Simulation summary

HSE gives half-Heusler DyNiSb an intrinsic carrier concentration at 300 K of 5.4e+15 per cm³, an intrinsic carrier concentration at 600 K of 1.2e+18 per cm³ and an intrinsic carrier concentration at 900 K of 9e+18 per cm³.